GdLuCu2Ge2 (P3m1); r2SCAN; Lu 4f electron count per atom (filled states) 14; lutetium 4f band centre (filled states only, Fermi level at zero) -5.26 eV; Cu 3d electron count per atom (filled states) 9.7; copper 3d band centre (filled states only, Fermi level at zero) -3.62 eV; Ge 4s electron count per atom (filled states) 1.3; germanium 4s band centre (filled states only, Fermi level at zero) -9.17 eV
Ca3Ta3MoN8 (#166); r2SCAN; Ta 5d electron count per atom (filled states) 2.7; tantalum 5d band centre (filled states only, Fermi level at zero) -5.05 eV; Mo 4d electron count per atom (filled states) 4.2; molybdenum 4d band centre (filled states only, Fermi level at zero) -3.75 eV; N 2p electron count per atom (filled states) 4.3; nitrogen 2p band centre (filled states only, Fermi level at zero) -4.25 eV
Cs3PdPb4 (#59); r2SCAN; Cs 5p electron count per atom (filled states) 6.0; cesium 5p band centre (filled states only, Fermi level at zero) -9.98 eV; Pd 4d electron count per atom (filled states) 9.4; palladium 4d band centre (filled states only, Fermi level at zero) -2.30 eV; Pb 6s electron count per atom (filled states) 1.7; lead 6s band centre (filled states only, Fermi level at zero) -7.95 eV
LaScPd5Si2 (#123); r2SCAN; La 5d electron count per atom (filled states) 2.2; lanthanum 5d band centre (filled states only, Fermi level at zero) -3.21 eV; La 4f electron count per atom (filled states) 0.2; lanthanum 4f band centre (filled states only, Fermi level at zero) -2.98 eV; Sc 3d electron count per atom (filled states) 1.6; scandium 3d band centre (filled states only, Fermi level at zero) -2.14 eV
Sc2MgPt4Ga (#123); r2SCAN; Sc 3d electron count per atom (filled states) 1.9; scandium 3d band centre (filled states only, Fermi level at zero) -3.18 eV; Pt 5d electron count per atom (filled states) 9.1; platinum 5d band centre (filled states only, Fermi level at zero) -3.74 eV; Ga 4s electron count per atom (filled states) 1.3; gallium 4s band centre (filled states only, Fermi level at zero) -7.21 eV
Sr6In5Sn (#65); r2SCAN; In 5s electron count per atom (filled states) 1.6; indium 5s band centre (filled states only, Fermi level at zero) -5.17 eV; In 5p electron count per atom (filled states) 2.6; indium 5p band centre (filled states only, Fermi level at zero) -1.25 eV; Sn 5s electron count per atom (filled states) 1.7; tin 5s band centre (filled states only, Fermi level at zero) -6.93 eV
Ti2Se3 (#163); r2SCAN; Ti 3d electron count per atom (filled states) 2.8; titanium 3d band centre (filled states only, Fermi level at zero) -2.75 eV; Se 4p electron count per atom (filled states) 4.6; selenium 4p band centre (filled states only, Fermi level at zero) -3.86 eV
C17H14AuClN2 (#2); r2SCAN+rVV10; C 2p electron count per atom (filled states) 2.8; C 2p-band center vs. VBM (occupied states) -5.15 eV; Cl 3p electron count per atom (filled states) 5.6; Cl 3p-band center vs. VBM (occupied states) -2.30 eV
La2PtGa (P21/m); r2SCAN; Ga 4s electron count per atom (filled states) 1.2; gallium 4s band centre (filled states only, Fermi level at zero) -5.94 eV; Ga 4p electron count per atom (filled states) 2.1; gallium 4p band centre (filled states only, Fermi level at zero) -1.53 eV
SrPtAu (Imma); r2SCAN; Pt 5d electron count per atom (filled states) 9.3; platinum 5d band centre (filled states only, Fermi level at zero) -2.95 eV; Au 5d electron count per atom (filled states) 9.7; gold 5d band centre (filled states only, Fermi level at zero) -4.98 eV
Ca3AgZn8 (R3m); r2SCAN; Ag 4d electron count per atom (filled states) 9.9; silver 4d band centre (filled states only, Fermi level at zero) -4.85 eV; Zn 3d electron count per atom (filled states) 10; zinc 3d band centre (filled states only, Fermi level at zero) -7.51 eV
Pt2Te3 (#166); r2SCAN+rVV10; Pt 5d electron count per atom (filled states) 8.8; platinum 5d band centre (filled states only, Fermi level at zero) -3.89 eV; Te 5s electron count per atom (filled states) 1.9; tellurium 5s band centre (filled states only, Fermi level at zero) -11.93 eV; Te 5p electron count per atom (filled states) 4.1; tellurium 5p band centre (filled states only, Fermi level at zero) -3.83 eV
Gd2Pt3InGa4 (#36); r2SCAN; Ga 4p electron count per atom (filled states) 2.1; gallium 4p band centre (filled states only, Fermi level at zero) -3.34 eV
NiPtSn (#11); r2SCAN; Ni 3d electron count per atom (filled states) 8.9; nickel 3d band centre (filled states only, Fermi level at zero) -1.66 eV; Pt 5d electron count per atom (filled states) 9.1; platinum 5d band centre (filled states only, Fermi level at zero) -3.48 eV; Sn 5s electron count per atom (filled states) 1.4; tin 5s band centre (filled states only, Fermi level at zero) -8.35 eV
Mg4NbPt5 (#123); r2SCAN; Nb 4d electron count per atom (filled states) 4.2; niobium 4d band centre (filled states only, Fermi level at zero) -2.67 eV; Pt 5d electron count per atom (filled states) 9.3; platinum 5d band centre (filled states only, Fermi level at zero) -3.49 eV
Rh2PtGe4 (#12); r2SCAN; Ge 4p electron count per atom (filled states) 2.5; germanium 4p band centre (filled states only, Fermi level at zero) -3.65 eV
LiAuO2 (#98); r2SCAN; Au 5d electron count per atom (filled states) 8.8; Au 5d-band center vs. VBM (occupied states) -3.73 eV; O 2p electron count per atom (filled states) 5.0; O 2p-band center vs. VBM (occupied states) -2.64 eV
Nb2MoSn (#131); r2SCAN; Nb 4d electron count per atom (filled states) 4.3; niobium 4d band centre (filled states only, Fermi level at zero) -1.91 eV; Mo 4d electron count per atom (filled states) 5.3; molybdenum 4d band centre (filled states only, Fermi level at zero) -1.96 eV; Sn 5s electron count per atom (filled states) 1.2; tin 5s band centre (filled states only, Fermi level at zero) -8.43 eV
Rb2KSbSe4 (#121); r2SCAN+rVV10; Rb 4p electron count per atom (filled states) 6.0; Rb 4p-band center vs. VBM (occupied states) -10.14 eV; K 3p electron count per atom (filled states) 6.0; K 3p-band center vs. VBM (occupied states) -13.00 eV; Sb 5s electron count per atom (filled states) 1.4; Sb 5s-band center vs. VBM (occupied states) -9.73 eV
La2Ag3ZnAl4 (P-4m2); r2SCAN; La 5d electron count per atom (filled states) 2.3; lanthanum 5d band centre (filled states only, Fermi level at zero) -1.91 eV; La 4f electron count per atom (filled states) 0.1; lanthanum 4f band centre (filled states only, Fermi level at zero) -1.55 eV; Ag 4d electron count per atom (filled states) 9.7; silver 4d band centre (filled states only, Fermi level at zero) -5.53 eV
Sr2GaSnBi (#59); r2SCAN+rVV10; Ga 4s electron count per atom (filled states) 1.2; gallium 4s band centre (filled states only, Fermi level at zero) -6.68 eV; Ga 4p electron count per atom (filled states) 2.3; Sn 5s electron count per atom (filled states) 1.5; tin 5s band centre (filled states only, Fermi level at zero) -7.13 eV; Sn 5p electron count per atom (filled states) 3.4
SrSiN2 (#15); r2SCAN; Si 3p electron count per atom (filled states) 1.1; Si 3p-band center vs. VBM (occupied states) -3.93 eV; N 2p electron count per atom (filled states) 4.6; N 2p-band center vs. VBM (occupied states) -2.15 eV
K3CmO3 (Imma); r2SCAN; K 3p electron count per atom (filled states) 5.9; K 3p-band center vs. VBM (occupied states) -14.04 eV; occupation number n_6d per Cm atom 1.4; occupied Cm 6d band center relative to the VBM -2.39 eV; occupation number n_5f per Cm atom 7.1; occupied Cm 5f band center relative to the VBM -1.12 eV
orthorhombic SiAs2 (Pbam); r2SCAN+rVV10; Si 3p electron count per atom (filled states) 2.5; As 4s electron count per atom (filled states) 1.7; As 4s-band center vs. VBM (occupied states) -10.48 eV; As 4p electron count per atom (filled states) 3.4; As 4p-band center vs. VBM (occupied states) -3.22 eV
Ti8C3O3N (#166); r2SCAN; Ti 3d electron count per atom (filled states) 2.7; titanium 3d band centre (filled states only, Fermi level at zero) -3.29 eV; C 2p electron count per atom (filled states) 3.4; carbon 2p band centre (filled states only, Fermi level at zero) -4.07 eV; O 2p electron count per atom (filled states) 5.0; oxygen 2p band centre (filled states only, Fermi level at zero) -6.98 eV
La2Pd3Zn2 (#63); r2SCAN; Zn 3d electron count per atom (filled states) 10; zinc 3d band centre (filled states only, Fermi level at zero) -7.38 eV
Pd2GaAs (#14); r2SCAN; As 4s electron count per atom (filled states) 1.7; arsenic 4s band centre (filled states only, Fermi level at zero) -11.46 eV; As 4p electron count per atom (filled states) 3.4; arsenic 4p band centre (filled states only, Fermi level at zero) -4.21 eV
Y2Fe3Al9 (#15); r2SCAN; Y 4d electron count per atom (filled states) 2.4; yttrium 4d band centre (filled states only, Fermi level at zero) -2.27 eV; Fe 3d electron count per atom (filled states) 7.0; iron 3d band centre (filled states only, Fermi level at zero) -1.91 eV; Al 3p electron count per atom (filled states) 2.2; aluminum 3p band centre (filled states only, Fermi level at zero) -3.35 eV
CsTcHCl6 (#8); r2SCAN+rVV10; Cs 5p electron count per atom (filled states) 6.0; Cs 5p-band center vs. VBM (occupied states) -6.49 eV; Tc 4d electron count per atom (filled states) 5.1; Tc 4d-band center vs. VBM (occupied states) -2.87 eV; H 1s electron count per atom (filled states) 0.5; H 1s-band center vs. VBM (occupied states) -6.60 eV
RhB (#62); r2SCAN; Rh 4d electron count per atom (filled states) 8.1; rhodium 4d band centre (filled states only, Fermi level at zero) -3.49 eV; B 2p electron count per atom (filled states) 2.4; boron 2p band centre (filled states only, Fermi level at zero) -5.61 eV
LaMg3Sb3 (R-3); r2SCAN+rVV10; La 5d electron count per atom (filled states) 2.0; La 4f electron count per atom (filled states) 0.2; La 4f-band center vs. VBM (occupied states) -1.13 eV; Sb 5s electron count per atom (filled states) 1.7; Sb 5s-band center vs. VBM (occupied states) -8.84 eV; Sb 5p electron count per atom (filled states) 4.5
RbAgH2Br4 (#23); r2SCAN+rVV10; Rb 4p electron count per atom (filled states) 6.0; Rb 4p-band center vs. VBM (occupied states) -9.61 eV; Ag 4d electron count per atom (filled states) 9.9; Ag 4d-band center vs. VBM (occupied states) -1.94 eV; H 1s electron count per atom (filled states) 0.6; H 1s-band center vs. VBM (occupied states) -5.45 eV